Calculated properties

We ran PBEsol on BaPbC₄N₄S₄ in C2 and found that its unit-cell volume is 551.2 Å³ and its number of atoms in the cell is 28.